Computed values

orthorhombic RbSb(SO₄)F₂ (No. 33)
functional: r2SCAN
refractive indices for light polarised (along a): 1.607
refractive indices for light polarised (along b): 1.690
refractive indices for light polarised (along c): 1.590

tetragonal GaAlSb₂ (No. 115)
functional: r2SCAN and r2SCAN+rVV10
refractive indices for light polarised (across c): 3.518
refractive indices for light polarised (along c): 3.515